First-principles data

r²SCAN predicts that a (103) slab of Sc$_{2}$Pt$_{2}$GeTe [I$\bar{4}$2d, tetragonal] has a surface formation energy of 1.29 J/m^2. r²SCAN predicts that a (10$\bar{1}$0) slab of Ti$_{5}$Si$_{3}$ (pentatitanium trisilicide) [P6$_{3}$/mcm, hexagonal] has a surface formation energy of 2.44 J/m^2. r²SCAN gives a (010) slab of Y$_{6}$Mg$_{5}$Zn [Cmmm, orthorhombic] (outermost layer 2 Mg, subsurface 2 Y) a surface formation energy of 1.03 J/m^2. r²SCAN+rVV10 gives a (0001) slab of SmSI-type hafnium nitride chloride (outermost layer Cl, subsurface Hf) a surface formation energy of 0.13 J/m^2. GGA-PBEsol gives the (001) surface of LiMnF4 [P21/c] (13.1 Å film) a surface formation energy of 0.31 J/m^2. r²SCAN predicts that a (01$\bar{1}$1) slab of Ti$_{3}$MoIr$_{2}$ [P$\bar{3}$m1, trigonal] has a surface formation energy of 2.96 J/m^2. r²SCAN predicts that a (211) slab of Pd$_{2}$AgBi [Fm$\bar{3}$m, cubic] has a surface formation energy of 0.96 J/m^2. r²SCAN+rVV10 predicts that a (010) slab of Ca$_{7}$Ga$_{3}$N$_{2}$ [Cmmm, orthorhombic] has a surface formation energy of 0.84 J/m^2. r²SCAN gives a (10$\bar{1}$0) slab of Ta$_{5}$S$_{8}$ [P6$_{3}$/mmc, hexagonal] (outermost layer a half layer of Ta, subsurface 2 S) a surface formation energy of 1.14 J/m^2. DFT-LDA predicts that a (110) slab of VNi$_{2}$Ga [P4/mmm, tetragonal] (3.7 Å film) (remark: doubtful: it includes the strain energy of another functional's geometry) has a surface formation energy of 2.36 J/m^2. MACE-MPA-0 (machine-learned potential) predicts that the (100) surface of ScZrTi2P2 [I4mm] (5.5 Å film) has a surface formation energy of 1.74 J/m^2. r²SCAN+U gives the (201) surface of Ca6ZnMnO8 [P4/mmm] (remark: perhaps lowered by a distortion) a surface formation energy of 0.92 J/m^2. r²SCAN predicts that a (111) slab of Ba$_{2}$DyNbO$_{6}$ (barium dysprosium niobate) [Fm$\bar{3}$m, cubic] (outermost layer a half layer of Dy, subsurface BaO$_{3}$) has a surface formation energy of 1.56 J/m^2. r²SCAN predicts that the (02-21) surface of TaMo2 [P-3m1] has a surface formation energy of 3.20 J/m^2. r²SCAN+rVV10 predicts that the (112) surface of Cs3RbPtTe [Pmn21] has a surface formation energy of 0.32 J/m^2. r²SCAN+rVV10 predicts that a (011) slab of Cs$_{3}$TaTe$_{4}$ [Pnma, orthorhombic] has a surface formation energy of 0.23 J/m^2.